Gd3Ni6Ga2 [Im-3m]
functional: r2SCAN+DMFT at 600 K with a fixed double counting, paramagnetic
charge gap of the paramagnetic DMFT solution: 0.0 eV
DMFT mass renormalization: 1.14
electronic specific heat coefficient γ per formula unit from dynamical mean-field theory: 27.5 mJ/(mol K²)
maximum root-mean-square z component of the instantaneous local moment in DMFT: 1.00 Bohr magnetons
largest dynamically screened local magnetic moment along a single axis in the paramagnetic phase (DMFT): 0.04 Bohr magnetons